Simulation summary

| Compound | Symmetry | Method | Result |
|---|---|---|---|
| SnTi2AsTe2 | P-4m2, tetragonal | r²SCAN+D3(BJ) | unit cell volume (Z = 1) 124.9 Å³ |
| Sc3GeSe2 | Immm, orthorhombic | r²SCAN | volume of the unit cell (Z = 2) 247.9 Å³ |
| Cd3Zn2S3Se2 | R3m | SevenNet-l3i5 (machine-learned potential) | cell volume (hexagonal axes) 755.2 Å³; number of formula units Z 3 |
| Sc2SbSe | P4/mmm, tetragonal | r²SCAN | unit cell volume (Z = 1) 92.67 Å³ |
| La2CaAs2 | P4/mbm, tetragonal | PBEsol | unit cell volume 267.0 Å³; number of atoms in the cell 10 |
| HSbS2 | C2/m, monoclinic | PBEsol+D3(BJ) | cell volume V (16 atoms) 299.3 Å³ |
| Cd2Be3STe4 | Cm, monoclinic | PBEsol | unit cell volume (Z = 2) 487.4 Å³ |
| NbHfN3 | R-3, rhombohedral | HSE06+D3 | conventional cell volume (hexagonal axes, 30 atoms) 351.3 Å³ |
| calcite-type ScBO3 | R-3c, rhombohedral | r²SCAN | unit cell volume (hexagonal axes) 300.5 Å³; number of atoms in the cell 30 |
| C14 Laves phase NbFe2 | P63/mmc | r²SCAN | unit-cell volume 164.6 Å³; number of atoms in the cell 12; volume per atom 13.72 Å³ |
| Ge2Si | Imm2 | optB88-vdW | unit-cell volume (Z = 4) 274.4 Å³ |
| Zn3RbSb3 | Fmmm, orthorhombic | r²SCAN | cell volume V 1712 Å³; number of atoms in the cell 56 |